Calculated properties

Compound, Space group, Method, Remark, Result
Ba2 Bi1 O1 Sb1 Sr2, #107, r2SCAN+rVV10, -, average on-site force constant of Ba 53 N/m; average on-site force constant of Sr 82 N/m; average on-site force constant of Bi 63 N/m; average on-site force constant of Sb 66 N/m; average on-site force constant of O 69 N/m
Mo8 Si15, #139, r²SCAN, -, atomic volume 13.4 Å3/atom
In5GaAs2Sb4, Cm, HISS+SOC, doubtful: the gap is so narrow that the bands may be inverted, electron effective mass m* 0.03 mₑ
AgNi2AuO4, P-6m2, r2SCAN+U, -, bare intraband plasma frequency ħω_p 3.39 eV; minimum Drude plasma frequency over polarization directions 2.36 eV; lowest plasmon excitation energy 1.51 eV; width of the transparent region above the plasmon frequency 0.00 eV; total solar absorptance of an opaque surface 61 %; daylight transmission at 10 nm thickness 70 %